We ran HSE06+SOC on conduction electrons in SrSn$_{2}$As$_{2}$ (R$\bar{3}$m, #166) and found that its thermopower at 300 K for a doping level of 1e+18 cm⁻³ is -156 μV K⁻¹, its thermopower at 300 K for a doping level of 1e+19 cm⁻³ is -261 μV K⁻¹, its thermopower at 300 K for a doping level of 1e+20 cm⁻³ is -144 μV K⁻¹ and its thermopower at 300 K for a doping level of 1e+21 cm⁻³ is -32 μV K⁻¹. When Heusler Fe$_{2}$VSn is calculated with vdW-DF-cx, the E$_{f}$ is -0.08 eV/atom. When EuAuIn$_{4}$ (Cmcm, #63) is calculated with r2SCAN, the imaginary part of the interband dielectric function at 0.5 eV is 98, the imaginary part of the interband dielectric function at 0.75 eV is 69, the imaginary part of the interband dielectric function at 1 eV is 49, the imaginary part of the interband dielectric function at 1.25 eV is 42, the imaginary part of the interband dielectric function at 1.5 eV is 38 and the imaginary part of the interband dielectric function at 2 eV is 25. We ran r2SCAN+rVV10 on Ca$_{3}$CdSe$_{4}$ (P4/mmm, #123) and found that its V$_{zz}$ at the Cd nucleus is -2.05 ×10²¹ V/m² and its asymmetry parameter η of the Cd EFG tensor is 0.00. When Cu$_{2}$IBr$_{3}$ (Pm, #6) is calculated with r2SCAN+rVV10, the energy above hull (E$_{hull}$) is 9 meV/atom, the cohesive energy E$_{c}$ is 2.71 eV/atom, the calculated density is 5.12 g/cm^3 and the formation enthalpy with spin-orbit coupling is -0.346 eV/atom. When an In vacancy ($\mathrm{V_{In}}$) in ZrAuIn (F$\bar{4}$3m, #216) is calculated with r2SCAN with HSE06 band edges, the charge-state transition level (+/2+) referenced to the VBM is 0.21 eV, the charge-state transition level (+/2+) under the CBM is 0.47 eV, the charge-state transition level (0/+) referenced to the VBM is 0.39 eV, the charge-state transition level (0/+) under the CBM is 0.29 eV, the charge-state transition level (-/0) referenced to the VBM is 0.52 eV and the charge-state transition level (-/0) under the CBM is 0.16 eV. We ran LDA on Au$_{2}$CrO$_{2}$ (P$\bar{3}$m1, #164) (+0.5% (0001) biaxial strain) (remark: doubtful: the k-mesh, or the interpolation on it, may be too coarse) and found that its magnetization M is 0.54 Bohr magnetons per atom. We ran HSE06+D3 on HfPt2S2Se4 (P3m1) (-2.4% biaxial strain in the (0001) plane) and found that its calculated energy gap is 0.95 eV. When Ca$_{2}$TeSe (R$\bar{3}$m, #166) is calculated with r2SCAN+rVV10, the Te 5s electron count per atom (filled states) is 1.8, the VBM-referenced center of mass of the occupied Te 5s partial DOS is -10.06 eV, the Te 5p electron count per atom (filled states) is 5.4, the VBM-referenced center of mass of the occupied Te 5p partial DOS is -1.59 eV, the Se 4p electron count per atom (filled states) is 5.4 and the VBM-referenced center of mass of the occupied Se 4p partial DOS is -2.19 eV. When NaBeB$_{3}$O$_{6}$ (Pna2$_{1}$, #33) is calculated with r2SCAN, the Be quadrupolar coupling magnitude is 0.289 MHz and the highest nuclear quadrupole resonance frequency of beryllium is 0.163 MHz. We ran PBEsol on ZrMoWO$_{8}$ (Cm, #8) (under 3 GPa pressure) (remark: doubtful) and found that its m$_{e}$* is 1.09 mₑ. When BiAsO$_{3}$ (P2$_{1}$/c, #14) is calculated with r2SCAN+rVV10 (remark: without LO-TO splitting), the highest-frequency Γ mode without LO–TO splitting is 739 cm⁻¹.